Simulation summary

formula & space group & functional & number of electrons in occupied 3d states per Sc atom & centroid of the occupied Sc 3d PDOS (E$_{F}$ = 0) [eV] & number of electrons in occupied 3d states per Ti atom & centroid of the occupied Ti 3d PDOS (E$_{F}$ = 0) [eV] & number of electrons in occupied 4d states per Ru atom & centroid of the occupied Ru 4d PDOS (E$_{F}$ = 0) [eV] \\
\hline
Ru$_{4}$Sc$_{3}$Ti & R-3m, rhombohedral & r2SCAN & 1.8 & -1.91 & 2.7 & -1.97 & 7.5 & -1.87 \\